Simulation summary

Ca4RhP (space group P4/mmm) by DFT (r2SCAN) → site moments (P) 0.03 μB
TiGeTe6 (space group C2/m), missing Ge atom, under the most favorable growth conditions for the defect by r²SCAN+rVV10 with HSE06 band edges (remark: further charges may be stable) → formation energy with Fermi level at valence band top (charge -2) 1.46 eV
Ba4SrAu4 (space group C2/m) by DFT (r2SCAN) → elastic constant (C11) 32.0 GPa, elastic constant (C12) 18.1 GPa, elastic constant (C13) 17.5 GPa, elastic constant (C22) 37.3 GPa, elastic constant (C23) 14.6 GPa, elastic constant (C33) 40.2 GPa
Zr2N2Se (space group P-3m1) by r²SCAN shifted to the HSE06 gap → calculated onset above band gap 1.68 eV, onset of direct absorption at 10 per μm 3.13 eV, direct absorption at 589 nm 0.00 per μm, efficiency of an ideal solar cell 0.5 μm thick by direct absorption 2.3 %